Simulation summary

Y5Bi4Se (R-3m) by r2SCAN+rVV10 → second-largest principal plasma energy ħω_p as a fraction of the largest 1, solar absorptance of a flat surface 60 %, daylight transmittance at a film thickness of 10 nm 34 %, −ε′/ε″ (633 nm) 0.00, reflectivity at 633 nm 39 %, reflectivity difference ΔR between polarisations at λ = 633 nm 4 points
tetragonal MgZnSi2P4 (I-4), hole carriers by r2SCAN + SOC → thermopower at 600 K for a doping level of 1e+18 cm⁻³ 658 uV/K, thermopower at 600 K for a doping level of 1e+19 cm⁻³ 461 uV/K, thermopower at 600 K for a doping level of 1e+20 cm⁻³ 279 uV/K, thermopower at 600 K for a doping level of 1e+21 cm⁻³ 135 uV/K
Na3CoCl6 (P-1) by r2SCAN+U → paramagnetic Curie–Weiss temperature -20 K
orthorhombic Rb2K2F5 (Cmce) by DFT-r2SCAN → fluorine 2p density of states at the Fermi energy per eV per fluorine atom 2.08